Computed values

crystal & symmetry & theory & result \\
\hline
In$_2$GaTe$_2$S$_2$ & Pm & PBE & volume of the unit cell (14 atoms) 426.5 Å³ \\
rhombohedral barium titanium oxide & - & PBEsol & volume of the unit cell (hexagonal axes) 195.4 Å³; number of atoms in the cell 15; volume per atom 13.03 Å³ \\